Computed values

rhombohedral Ba₇Ga(BO₃)₆ (space group R3̄) by r²SCAN → incompressibility 69 GPa
tetragonal WPt₅ (space group P4/mmm) by r²SCAN → incompressibility 276 GPa
monoclinic AuCdAlTe₃ (space group Cm) by MACE-MPA-0 (machine-learned potential) → incompressibility 42 GPa
tetragonal Cu₂₀Zn₃Be₇O₄₀ (space group I4̄m2) by r²SCAN → incompressibility 197 GPa
ScZr2Co2 (space group P4/mbm) by r²SCAN → incompressibility 107 GPa
rhombohedral Mg₂Rh₃Sn₂ (space group R3m) by r²SCAN → incompressibility 129 GPa
rhombohedral NaLi₂P (space group R3m) by GGA-PBEsol → incompressibility 26 GPa
tetragonal YScMgCo (space group P4mm) by r²SCAN → incompressibility 58 GPa
orthorhombic W₂Ru₅Ni (space group Amm2) by r²SCAN → incompressibility 324 GPa
La3Ga8 (space group Immm) by r²SCAN → incompressibility 73 GPa
TiMoPd6 (space group Pmm2) by r²SCAN → incompressibility 210 GPa
monoclinic Mg₂ZrO₄ (space group C2/m) by PET-OMAD-S (machine-learned potential) → incompressibility 133 GPa